First-principles data

r2SCAN run on CuO14P4Ru2 (P-1) finished: elastic constant (C44) = 78.3 GPa, elastic constant (C55) = 65.2 GPa, elastic constant (C66) = 35.4 GPa, elastic constant (C14) = 11.8 GPa, elastic constant (C15) = 17.2 GPa, elastic constant (C16) = -27.0 GPa